Computed values

Q: What does r²SCAN give for Li3W2N5 in I41?
A: The density is 5.62 g/cm³, the energy above competing phases is 124 meV/atom and the cohesive energy is 5.11 eV/atom.

Q: What does HSE06 with spin–orbit coupling give for HfSe3 in P21/m?
A: The undoped Seebeck coefficient (best conducting, 600 K) is -736 μV/K, the undoped Seebeck coefficient (best conducting, 900 K) is -572 μV/K, the undoped Seebeck coefficient (second, 600 K) is 761 μV/K, the undoped Seebeck coefficient (second, 900 K) is 559 μV/K, the undoped Seebeck coefficient (third, 600 K) is 55 μV/K and the undoped Seebeck coefficient (third, 900 K) is 115 μV/K.

Task: estimate the r²SCAN result for Y2V3Ge4 in P21/c.
Answer: nearest neighbours (V–Ge) 2.52 Å and nearest neighbours (Y–Ge) 2.84 Å

Task: estimate the HSE result for Sr4SbTe2Br in I4/mmm.
Answer: theoretical least direct gap 1.72 eV, theoretical band gap with spin-orbit coupling 1.56 eV and theoretical least direct gap with spin-orbit coupling 1.58 eV

Q: What does GGA-PBEsol give for TaNiCu4 in F-43m?
A: The lowest optical phonon at the zone centre (negative if imaginary) is 86.04 cm⁻¹.

Task: estimate the r²SCAN result for Cr5Ir in P4/mmm (-3% biaxial strain in the (100) plane, other dimensions held) (remark: doubtful).
Answer: magnetic moment 0.48 μB per atom

Q: What does r2SCAN+rVV10 give for a Ga2Sb2Te5(0001) slab in P-3m1?
A: The surface energy is 0.18 J/m².

Task: estimate the r2SCAN+rVV10 result for the TiTe2/monolayer WS2 junction.
Answer: unrelaxed work of separation 0.272 J/m², spacing 3.564 Å, work function of the contact 5.027 eV and change of vacuum level on adding the sheet -0.036 eV

Q: What does r²SCAN give for K2LiAsO4 in C2/m?
A: The field gradient Vzz (Li) is 0.122 ×10²¹ V/m², the field gradient's asymmetry (Li) is 0.02, the quadrupole coupling size (Li) is 0.118 MHz, the highest NQR line (Li) is 0.059 MHz, the field gradient Vzz (As) is -1.10 ×10²¹ V/m² and the field gradient's asymmetry (As) is 0.11.

Task: estimate the r²SCAN result for Y2NiZn7 in P-4m2.
Answer: elastic constant (C11) 94.8 GPa, elastic constant (C12) 83.4 GPa, elastic constant (C13) 88.5 GPa, elastic constant (C33) 107 GPa, elastic constant (C44) 36.0 GPa and elastic constant (C66) 41.2 GPa

Q: What does HSE give for In2Al2N3Sb in Pm (+3% biaxial strain in the (100) plane)?
A: The volume is 17.2 Å³ per atom.

Q: What does HSE give for Be2(BO3)(NO3) in P1?
A: The theoretical least direct gap is 5.81 eV.

Q: What does PET-OMat-S (machine-learned potential) give for ordered Ba0.5Sr0.5Sb2 in P-1 (2 + 2 superlattice)?
A: The bulk modulus is 28 GPa.

Q: What does r²SCAN give for Ba5Zn in C2/m?
A: The nearest neighbours (Ba–Zn) is 3.45 Å and the nearest neighbours (Ba–Ba) is 3.98 Å.

Q: What does r²SCAN give for Hf3NiSi3 in C2/m?
A: The interband ε2 (0.5 eV) is 69, the interband ε2 (0.75 eV) is 41, the interband ε2 (1 eV) is 29, the interband ε2 (1.25 eV) is 25, the interband ε2 (1.5 eV) is 25 and the interband ε2 (2 eV) is 19.

Q: What does r2SCAN+rVV10 give for La–Hf–O–N glass (23.8 at.% La, 14.6 at.% Hf, 55.5 at.% O and 6.2 at.% N) (remark: a learned potential made the glass)?
A: The density is 7.36 g/cm³.